Q: What does r2SCAN meta-GGA give for tetragonal Ca2Au3GaAl4 [P-4m2]?
A: The modulus of rigidity (G) is 25.3 GPa, the elastic modulus is 69.0 GPa, the Poisson's ratio σ is 0.36, the crystal density is 7.05 g/cc, the B is 83.7 GPa and the universal elastic anisotropy index is 0.30.

Task: estimate the r2SCAN+D4 result for AlGeTe [P-3m1].
Answer: modulus of rigidity (G) 19 GPa and elastic modulus 47 GPa

Q: What does r2SCAN+rVV10 give for HgBeTe2 [I-42d]?
A: The modulus of rigidity (G) is 24.8 GPa, the elastic modulus is 64.1 GPa, the Poisson's ratio σ is 0.29, the crystal density is 6.97 g/cc, the B is 51.5 GPa and the universal elastic anisotropy index is 0.65.

Task: estimate the r2SCAN meta-GGA result for monoclinic ZnSnSi2O6 [C2/c].
Answer: modulus of rigidity (G) 44.1 GPa, elastic modulus 112 GPa, Poisson's ratio σ 0.27, crystal density 4.20 g/cc, B 66.9 GPa and universal elastic anisotropy index 2.0